Task: estimate the DFT-r2SCAN result for the Hf-Os-Au-Bi compound Hf₃Os₂AuBi (space group I4/mmm).
Answer: unit-cell volume (Z = 4) 563.4 Å³

Task: estimate the r2SCANh result for MnO (manganese oxide) (space group Cmc2₁) (remark: doubtful: it relaxed to a cell whose proportions differ from the given one's by over 8%).
Answer: unit-cell volume (Z = 4) 104.1 Å³

Q: What does r2SCAN+U give for LiNi₃AlO₅ (lithium nickel aluminum oxide) (space group Cm)?
A: The unit-cell volume (20 atoms) is 173.6 Å³ and the volume per atom is 8.680 Å³.

Task: estimate the r2SCAN+rVV10 result for Hf₅Sc₁₇CsSe₂₄S₁₂ (space group P2/m).
Answer: unit-cell volume 1544 Å³ and number of formula units Z 1

Q: What does r2SCAN+D4 give for SrB₆ (strontium boride) (space group Pm3̄m)?
A: The unit-cell volume (7 atoms) is 72.87 Å³.

Q: What does DFT-r2SCAN give for Y₂ZrO₅ (yttrium zirconium oxide) (space group P1̄)?
A: The unit-cell volume (Z = 4) is 437.4 Å³ and the volume per atom is 13.67 Å³.

Q: What does DFT-HSE06 give for Fe₈Si₃O₁₆ (space group Pm)?
A: The unit-cell volume is 275.4 Å³ and the number of formula units Z is 1.

Task: estimate the r2SCAN+U result for KFeSi2O6 (space group C2).
Answer: unit-cell volume (Z = 4) 648.4 Å³ and volume per atom 16.21 Å³

Q: What does PET-MAD-S 1.6 (machine-learned potential) give for antifluorite Li₂O?
A: The unit-cell volume (12 atoms) is 95.59 Å³.

Task: estimate the optPBE-vdW result for VCuAs (vanadium copper arsenide) (space group P4/nmm).
Answer: unit-cell volume 88.69 Å³, number of atoms in the cell 6 and volume per atom 14.78 Å³

Q: What does DFT-r2SCAN give for HfNb₃Ti₂N₆ (hafnium niobium titanium nitride) (space group P3m1)?
A: The unit-cell volume (12 atoms) is 125.3 Å³.

Q: What does HSEsol give for delta-Y₂S₃?
A: The unit-cell volume is 694.2 Å³ and the number of formula units Z is 6.

Q: What does DFT-PBEsol give for Sn₂BiScCa₂O₉ (space group Cmmm)?
A: The unit-cell volume is 394.9 Å³, the number of formula units Z is 2 and the volume per atom is 13.16 Å³.

Q: What does EAM (force field) give for fcc Ti?
A: The unit-cell volume (4 atoms) is 71.72 Å³.

Q: What does DFT-r2SCAN give for AcNbO₄ (actinium niobium oxide) (space group I4₁/a)?
A: The unit-cell volume is 367.2 Å³ and the number of formula units Z is 4.

Q: What does r2SCAN+rVV10 give for Zn₂SbI (space group I4̄2d)?
A: The unit-cell volume is 486.6 Å³ and the number of formula units Z is 4.

Q: What does r2SCAN+SOC give for YHf₃N₄ (yttrium hafnium nitride) (space group P6₃/mmc)?
A: The unit-cell volume is 195.5 Å³ and the number of formula units Z is 2.

Q: What does DFT-r2SCAN give for CaMg₇O₈ (calcium magnesium oxide) (space group P3m1)?
A: The unit-cell volume is 198.5 Å³, the number of formula units Z is 1 and the volume per atom is 12.41 Å³.

Task: estimate the r2SCAN+rVV10 result for the Y-In-Bi compound YInBi₂ (space group P4/mmm).
Answer: unit-cell volume (4 atoms) 114.8 Å³ and volume per atom 28.70 Å³

Q: What does DFT-r2SCAN give for Hf₄TaC₄ (hafnium tantalum carbide) (space group I4/m)?
A: The unit-cell volume is 242.6 Å³, the number of atoms in the cell is 18 and the volume per atom is 13.48 Å³.

Task: estimate the DFT (LDA) result for hcp Sc.
Answer: unit-cell volume 45.04 Å³, number of atoms in the cell 2 and volume per atom 22.52 Å³

Task: estimate the r2SCAN+rVV10 result for LaAg3Sb2 (space group P-6m2).
Answer: unit-cell volume 142.6 Å³, number of formula units Z 1 and volume per atom 23.76 Å³

Task: estimate the SevenNet-l3i5 (machine-learned potential) result for the Co-Ni-Cu compound CoNi₃Cu₈ (space group Pm3̄m).
Answer: unit-cell volume (12 atoms) 163.3 Å³ and volume per atom 13.61 Å³

Q: What does DFT-r2SCAN give for Y₂Hf₄In₃N₃ (yttrium hafnium indium nitride) (space group C2/c)?
A: The unit-cell volume (48 atoms) is 863.0 Å³ and the volume per atom is 17.98 Å³.